cubic CsSnBr3 in Pm-3m, electrons; HSE06+SOC; highest power factor over relaxation time (300 K) 3.2 ×10¹⁰ W/(m K² s); highest power factor over relaxation time (600 K) 16 ×10¹⁰ W/(m K² s); highest power factor over relaxation time (900 K) 36 ×10¹⁰ W/(m K² s)
CaB₂C₂ in #140, free holes; HSE06+SOC; highest power factor over relaxation time (300 K) 21 ×10¹⁰ W/(m K² s); highest power factor over relaxation time (600 K) 75 ×10¹⁰ W/(m K² s); highest power factor over relaxation time (900 K) 130 ×10¹⁰ W/(m K² s)